Calculated properties

HISS predicts that HfCo2P2 (P-3m1) has a calculated energy band gap of 0.00 eV.
When unstrained RhSn2 (C16, I4/mcm) is measured, the band gap is 0 eV (a metal, no gap). PBEsol predicts that tetragonal RhSn2 (I4/mcm) (+2% biaxial strain parallel to (110)) has a calculated energy band gap of 0.00 eV.